Simulation summary

Zn3Zr2O7 (Cmc2_1) was studied in HSE06, where its unit cell volume equals 550.6 Å³, its number of atoms in the cell equals 48 and its volume per atom equals 11.47 Å³.